Computed values

Formula & Space group & Method & Volume of the unit cell (hexagonal axes) [Å³] & Number of formula units Z \\
\hline
CsFeF6 & R-3m & DFT-r2SCAN & 413.2 & 3 \\